According to r²SCAN, Ta2Nb5 [R-3m, rhombohedral] has an energy above the convex hull of 4 meV/atom, an E_coh of 6.87 eV/atom, a DOS at the Fermi level of 1.35 per eV per atom, a bare electronic specific heat coefficient γ of 22.33 mJ/(mol K²), a density of 10.88 g/cm^3 and a formation enthalpy with spin-orbit coupling of -0.002 eV/atom.
At the PBEsol+DMFT level, an ultrathin sheet of cobalt(II) telluride (CoTe) [P4/nmm, tetragonal] (3 layers) shows a linear specific heat coefficient γ of 7.326 mJ/(mol K²).
According to r²SCAN, IrPtSi [F-43m] has a lowest zone-center optical phonon frequency (negative if imaginary) of 189.4 cm^-1, a linear CTE α_avg (300 K) of 6.307 ppm/K, a Grüneisen parameter at 300 K of 1.962, an isobaric heat capacity at 300 K of 68.55 J/(mol K) and a S at 298.15 K of 88.11 J/(mol K).
At the r²SCAN level, Ba2Ga3Sn [Pmm2] shows an energy above the convex hull of 8 meV/atom, an E_coh of 3.28 eV/atom, a DOS at the Fermi level of 0.41 per eV per atom, a bare electronic specific heat coefficient γ of 5.82 mJ/(mol K²), a density of 5.49 g/cm^3 and a formation enthalpy with spin-orbit coupling of -0.642 eV/atom.
At the r²SCAN level, LuBi2O4Br [P4/mmm, tetragonal] shows a phonon entropy at 50 K of 29.6 J/(mol K), a phonon entropy at 100 K of 81.6 J/(mol K), a phonon entropy at 200 K of 166.4 J/(mol K), a phonon entropy at 298 K of 230.4 J/(mol K), a phonon entropy at 600 K of 357.6 J/(mol K) and a phonon entropy at 1000 K of 456.8 J/(mol K).
At the r²SCAN level, Ti2NiAs2 [P63/mmc, hexagonal] shows an energy above the convex hull of 67 meV/atom, an E_coh of 4.80 eV/atom, a DOS at the Fermi level of 0.27 per eV per atom, a bare electronic specific heat coefficient γ of 3.15 mJ/(mol K²) and a density of 6.60 g/cm^3.
At the r²SCAN level, Pt2Al3:Ga (1 Ga_Al per 12 Al sites) shows a relative volume change upon formation from the pure elements of 0.834 %, an enthalpy of formation of -1.05 eV/atom and a decomposition energy (compound minus competing phases) of 0.0027 eV/atom.
According to r²SCAN, Nd3AgSiS7 [P63, hexagonal] has a phonon entropy at 50 K of 37 J/(mol K), a phonon entropy at 100 K of 120 J/(mol K), a phonon entropy at 200 K of 263 J/(mol K), a phonon entropy at 298 K of 365 J/(mol K), a phonon entropy at 600 K of 563 J/(mol K) and a phonon entropy at 1000 K of 713 J/(mol K).
At the r²SCAN+rVV10 level, amorphous Al58B23Si19 oxide (remark: a learned potential made the glass) shows a lattice vibrational entropy at 300 K of 1.61 k_B per atom and a zero-point vibrational energy (ZPVE) of 103 meV/atom.
At the r²SCAN level, CeSn2S4 [Cmcm, orthorhombic] shows an energy above the convex hull of 108 meV/atom, an E_coh of 4.26 eV/atom, a DOS at the Fermi level of 0.77 per eV per atom, a bare electronic specific heat coefficient γ of 12.74 mJ/(mol K²), a density of 4.91 g/cm^3 and a formation enthalpy with spin-orbit coupling of -1.069 eV/atom.
At the r²SCAN, harmonic level, La3RuSn2 [Pnma, orthorhombic] shows an upper bound over lower bound of the lowest forbidden phonon frequency range (DFT-r2SCAN, 1 if there is none) of 1, a r2SCAN-calculated energy of zero-point motion of 18.0 meV/atom and a r2SCAN vibrational entropy at 298 K of 278.4 J/(mol K).
According to r²SCAN, Zr2CrNiIr2Al2 [P-4m2, tetragonal] has an energy above the convex hull of 62 meV/atom, an E_coh of 5.86 eV/atom, a DOS at the Fermi level of 0.20 per eV per atom, a bare electronic specific heat coefficient γ of 3.76 mJ/(mol K²), a density of 9.75 g/cm^3 and a formation enthalpy with spin-orbit coupling of -0.733 eV/atom.
At the r²SCAN+rVV10 level, rock-salt holmium antimonide (HoSb) (remark: 4f levels left out) shows an energy above the convex hull of 0.0 meV/atom, a DOS at the Fermi level of 0.11 per eV per atom, a bare electronic specific heat coefficient γ of 0.54 mJ/(mol K²), a density of 8.26 g/cm^3 and a formation enthalpy with spin-orbit coupling of -1.370 eV/atom.
According to r²SCAN, TiMo3Mn2B4 [Amm2] has an energy above the convex hull of 24 meV/atom, an E_coh of 5.85 eV/atom, a DOS at the Fermi level of 0.40 per eV per atom, a bare electronic specific heat coefficient γ of 9.3 mJ/(mol K²) and a density of 7.62 g/cm^3.
At the r²SCAN level, Tl2PaOs3O12 [R-3m, rhombohedral] shows an energy above the convex hull of 63 meV/atom, an E_coh of 5.41 eV/atom, a DOS at the Fermi level of 0.36 per eV per atom, a bare electronic specific heat coefficient γ of 15.5 mJ/(mol K²), a density of 8.30 g/cm^3 and a formation enthalpy with spin-orbit coupling of -1.572 eV/atom.
According to r²SCAN, Sc5In3 [P63/mcm] has an energy above the convex hull of 41 meV/atom, an E_coh of 3.87 eV/atom, a DOS at the Fermi level of 1.12 per eV per atom, a bare electronic specific heat coefficient γ of 21.12 mJ/(mol K²) and a density of 4.95 g/cm^3.
According to r²SCAN, FeRu3Al4 [I4/mmm, tetragonal] has an energy above the convex hull of 35 meV/atom, an E_coh of 5.37 eV/atom, a DOS at the Fermi level of 0.30 per eV per atom, a bare electronic specific heat coefficient γ of 5.60 mJ/(mol K²) and a density of 7.35 g/cm^3.
At the r²SCAN level, Y2CoIr4P3 [P-4m2, tetragonal] shows an energy above the convex hull of 66 meV/atom, an E_coh of 6.14 eV/atom, a DOS at the Fermi level of 0.38 per eV per atom, a bare electronic specific heat coefficient γ of 9.0 mJ/(mol K²), a density of 11.45 g/cm^3 and a formation enthalpy with spin-orbit coupling of -0.963 eV/atom.
According to r²SCAN, alpha-Zn3P2 [P42/nmc] has a C_V at 50 K of 42.0 J/(mol K), a C_V at 100 K of 74.0 J/(mol K), a C_V at 200 K of 104.5 J/(mol K), a C_V at 298 K of 114.5 J/(mol K), a C_V at 600 K of 122.0 J/(mol K) and a C_V at 1000 K of 123.5 J/(mol K). In experiments on Zn3P2 (P42/nmc), the heat capacity is 120.2 J/(mol K) (300 K).
According to r²SCAN, La4YN5 [I4, tetragonal] has a C_V at 50 K of 56 J/(mol K), a C_V at 100 K of 127 J/(mol K), a C_V at 200 K of 197 J/(mol K), a C_V at 298 K of 222 J/(mol K), a C_V at 600 K of 242 J/(mol K) and a C_V at 1000 K of 247 J/(mol K).
According to r²SCAN, Pd4GaSn2 [P1] has an energy above the convex hull of 86 meV/atom, an E_coh of 4.16 eV/atom, a DOS at the Fermi level of 0.29 per eV per atom, a bare electronic specific heat coefficient γ of 4.83 mJ/(mol K²), a density of 10.09 g/cm^3 and a formation enthalpy with spin-orbit coupling of -0.472 eV/atom.
At the r²SCAN level, Hf2Zn [I4/mmm, tetragonal] shows a C_V at 50 K of 31.5 J/(mol K), a C_V at 100 K of 57.6 J/(mol K), a C_V at 200 K of 69.9 J/(mol K), a C_V at 298 K of 72.6 J/(mol K), a C_V at 600 K of 74.1 J/(mol K) and a C_V at 1000 K of 74.7 J/(mol K).
At the PBEsol+DMFT level, FeNi2Te4 [C2/m, monoclinic] (+3% biaxial strain in the (001) plane) shows a linear specific heat coefficient γ of 25.130 mJ/(mol K²).
According to r²SCAN+DMFT at 600 K with a fixed double counting, MnFe3Si4 [R3, rhombohedral] (double counting: fixed, bands: r2scan, kelvin: 600) has a proportion of states on the magnetic ions at the poorer edge of the DMFT band gap, defined as 0 if the gap is absent or set by a broad band of 0.00 % and an electronic heat capacity coefficient by DMFT of 17.6 mJ/(mol K²).